Computed values

Formula & Method & Remark & Result \\
\hline
cubic TiC(100) on top of monoclinic Lu$_2$Si$_2$O$_7$(110) & r2SCAN+rVV10 & this method failed a lab check: work of separation & work of separation 0.97 J/m² \\
tetragonal BaZrN$_2$(001) on top of cubic BP(100) & r2SCAN+rVV10 & - & work of separation 1.31 J/m²; shortest distance across 1.37 Å \\
cubic KCl(100) on top of cubic GaSb(100) & r2SCAN+rVV10 & - & work of separation 0.289 J/m²; shortest distance across 2.67 Å; interface dipole -1.46 eV \\
tetragonal WO$_3$(001) on top of cubic SrMnO$_3$(100) & r2SCAN+rVV10 & - & work of separation 0.631 J/m²; shortest distance across 1.93 Å; interface dipole 0.150 eV \\